First-principles data

## Mn₂AlCr₃Se₈ in R-3m
DFT (r2SCAN) results
isochoric specific heat capacity (298 K): 0.352 J/(g K)

## 1L GaS/NbS₂
r2SCAN+rVV10 with HSE06 band edges results
remark: this method failed a lab check: a barrier's change between two contacts, against spectra
n-type barrier height: 2.417 eV
p-type barrier height: 0.858 eV

## LaIr4Zn8 in I4/mmm
DFT (r2SCAN) results
remark: metallic, and in good metals electrons carry most of the heat
B/G ratio: 2.48
speed of longitudinal sound waves: 4.36 km/s
transverse elastic wave velocity v_t: 2.23 km/s
Debye velocity: 2.50 km/s
Debye temp.: 297 K
κ_L,min: 0.78 W/(m K)

## HfTa₂Co₉ in R-3m
DFT (r2SCAN) results
net magnetization: 0.6 μB per atom

## amorphous Hf₁₈.₁₈N₁₈.₁₈O₄₅.₄₅Si₁₈.₁₈, Ni-for-Si substitution
hybrid DFT (HSE06) results
remark: this method missed its lab check in oxides; a learned potential made the glass; only 3 of 6 sites gave a value
site-to-site standard deviation of the vertical transition level (0 → -1) relative to the valence band maximum: 0.27 eV

## Ce₂N₂Se in P-3m1, at T = 600 K
DFT (r2SCAN) results
lattice thermal conductivity κ_L of an individual 100 nm crystallite along the a axis: 5.0 W/(m K)
single-grain lattice thermal conductivity κ_l (b axis, 100 nm grain): 5.0 W/(m K)
κ_L ∥ c (within one 100 nm grain): 3.1 W/(m K)

## Sc3SiSe2 in Immm
HISS results
mean atomic volume: 20 Å³/atom

## Ag8Si in I4/mmm
DFT (r2SCAN) results
Ag 4d orbital occupancy per atom: 9.9
Ag 4d-band center vs. E_F (occupied states): -4.88 eV
Si 3p orbital occupancy per atom: 3.2
Si 3p-band center vs. E_F (occupied states): -3.41 eV

## YZr₅N₆ in C2/m, neutral Zr vacancy (site 3 of 3), 36-atom supercell, elemental reference states
DFT (PBEsol) results
energy of formation: 3.7 eV

## Ba₂HfSe₄ in I4/mmm
PBEsol+D3(BJ) results
bulk modulus B_0: 58 GPa

## AgSb₂S₄ in C2/c
DFT (r2SCAN) results
Drude plasma energy ħΩ_p: 1.22 eV
√⟨v_F²⟩: 1.96 ×10⁵ m/s
bulk resistivity × electron mean free path: 73.9 ×10⁻¹⁶ Ω m²
minimum plasma frequency: 0.94 eV
ħω_p (max): 1.44 eV
resistivity–mean free path product along the best axis: 57.0 ×10⁻¹⁶ Ω m²

## FeIr in Pm-3m
DFT (r2SCAN) results
modulus of rigidity: 96 GPa
tensile modulus: 255 GPa

## MgTa₃B₈ in P6/mmm
DFT (r2SCAN) results
Ta 5d orbital occupancy per atom: 3.9
Ta 5d-band center vs. E_F (occupied states): -4.86 eV
B 2p orbital occupancy per atom: 2.6
B 2p-band center vs. E_F (occupied states): -5.98 eV

## Cs4KCuO2Te in P4/mmm
DFT (r2SCAN) results
bulk modulus B_0: 20 GPa

## CrHfNbO₆ in P4₂nm
r2SCAN+U results
O c-axis RMS displacement at 298 K: 0.067 angstrom
rms vibrational amplitude of oxygen in a direction perpendicular to c at 298 K: 0.075 angstrom

## CrSbPoO₆ in P-31c
r2SCAN+U results
V_zz(Cr): 0.47 ×10²¹ V/m²
η_Q(Cr): 0.00
absolute value of the nuclear quadrupole coupling constant of chromium: 1.71 MHz
highest pure quadrupole resonance frequency of chromium: 0.856 MHz
V_zz(Sb): 4.07 ×10²¹ V/m²
η_Q(Sb): 0.01

## Hf2FePtSb2 in I-42d
DFT (r2SCAN) results
bulk modulus B_0: 153 GPa

## ordered Hf₀.₅Zr₀.₅O₂ in Pc, Ga-for-Hf substitution complexed with a La-for-Zr substitution, compositionally ordered alloy
hybrid DFT (HSE06) results
remark: some electrons of Ga_Hf–La_Zr(-4) may be the host's own; the host may rearrange around Ga_Hf–La_Zr(-4)
trap level E_t − E_v (−4/−2): 5.44 eV
trap depth E_c − E_t (−4/−2): 0.14 eV

## MoRu₂Ni in P4/mmm
PBEsol+DMFT results
long-time d-shell moment in the paramagnet (maximum over sites): 0.102 Bohr magnetons
largest instantaneous d-electron local moment: 1.762 Bohr magnetons
quasiparticle mass renormalisation: 1.232

## ordered Sr₂Ge₀.₅Si₀.₅ in R-3m
DFT (r2SCAN) results
valence-band hole effective mass within the ab plane: 1.6 mₑ
hole effective mass along [001]: 1.7 mₑ

## BeHgGe₂P₄ in I-4
PET-OMAD-S (machine-learned potential) results
VRH shear modulus G: 44.47 GPa
Young's modulus E in the Hill approximation: 112.8 GPa
elastic modulus C11: 121.5 GPa
elastic modulus C12: 61.50 GPa
elastic modulus C13: 60.22 GPa
elastic modulus C33: 122.7 GPa

## Hf2TaNbC4 in P2/m
DFT (r2SCAN) results
modulus of rigidity: 214 GPa
tensile modulus: 514 GPa
transverse contraction ratio: 0.20
calculated density: 12 g/cm^3
bulk modulus: 287 GPa
universal anisotropy factor A_U: 0.08

## (110)-oriented Hf₂FeCu surface in P4/mmm, 4.4-Å-thick slab
DFT (r2SCAN) results
work function φ: 4.0 eV

## C₁₅H₈BrNS₂ in P-1
r2SCAN+rVV10 results
electron band mass: 4.90 mₑ

## VMn2Fe5 in I4/mmm
DFT (r2SCAN) results
net magnetization: 2.1 μB per atom

## ordered Rb₀.₂₅Na₀.₅Li₀.₂₅H in Cmcm
r2SCAN shifted to the HSE06 gap results
refractive index along the a axis at 589 nm: 1.70
index of refraction for b-polarized light (589 nm): 1.71
n_c(589 nm): 1.69

## C₁₂H₁₅N₃S₂ in Cc
r2SCAN+rVV10 results
C44: 7.5 GPa
C55: 7.2 GPa
C66: 11.7 GPa
C15: 0.1 GPa
C25: 3.2 GPa
C35: -0.8 GPa

## Ba₂SbI in R-3m
r2SCAN+rVV10 results
average QTAIM atomic volume of Ba: 31.5 Å³
average QTAIM atomic volume of Sb: 59.9 Å³
average QTAIM atomic volume of I: 57.9 Å³

## ordered BeSe₀.₅S₀.₅ in I-42d, mobile holes (h⁺)
r2SCAN + spin-orbit coupling results
(PF/τ)_max (300 K): 10 ×10¹⁰ W/(m K² s)
(PF/τ)_max (600 K): 37 ×10¹⁰ W/(m K² s)
(PF/τ)_max (900 K): 71 ×10¹⁰ W/(m K² s)

## VGaO3 in R-3
hybrid DFT (HSE06) results
net magnetization: 0.4 μB per atom

## Pr₂Ni₂Cd in P4/mbm
DFT (r2SCAN) results
unscreened intraband plasma energy: 3.45 eV
lowest of the three principal unscreened plasma energies: 3.28 eV
lowest-energy plasmon: 9.34 eV
plasmonic figure of merit −ε′/ε″ at 633 nm: 0.21
solar energy absorption of an opaque layer: 36 %
visible light transmittance of a 10 nm film: 22 %

## Ca₂NiIrN₂ in P4₂/mnm
DFT (r2SCAN) results
unscreened intraband plasma energy: 4.34 eV
lowest of the three principal unscreened plasma energies: 1.61 eV
lowest-energy plasmon: 12.27 eV
plasmonic figure of merit −ε′/ε″ at 633 nm: 0.08
solar energy absorption of an opaque layer: 49 %